| Crystal | Space group | Functional | Result |
|---|---|---|---|
| W2O3 | #167 | DFT (r2SCAN) | unit cell volume (hexagonal axes, 30 atoms) 317.1 Å³ |
| Sr2Pd3AuBi4 | P-4m2 | PET-MAD-S 1.6 (machine-learned potential) | unit cell volume (10 atoms) 261.4 Å³ |